Simulation summary

crystal & space group & method & highest longitudinal-optic (LO) polar mode frequency [cm⁻¹] \\
\hline
vaterite-type YBO3 & C2/c & r2SCAN meta-GGA & 1199 \\
C8H7O9Tb & P-1 & r2SCAN and r2SCAN+rVV10 & 3527 \\
PdN2F3 & C2/m & r2SCAN+rVV10 and HSE06 & 2406 \\
Cs2ZrO3 & Cmcm & r2SCAN meta-GGA & 725 \\
Hf3SiO8 & P-43m & r2SCAN meta-GGA & 894 \\
Sr2CuH2Se4O12 & P-1 & r2SCAN and HSE06 & 3411 \\
PrKSiS4 & P2_1 & r2SCAN and r2SCAN+rVV10 & 596 \\
Nb2SrO6 & Pbam & r2SCAN meta-GGA & 875 \\
BaTe & Pm-3m & r2SCAN and r2SCAN+rVV10 & 133 \\
BiO2 & Pmc2_1 & r2SCAN meta-GGA & 648 \\
SnSb4O12 & I4/mmm & r2SCAN meta-GGA & 892 \\
ZrHfO4 & Cmmm & r2SCAN meta-GGA & 742 \\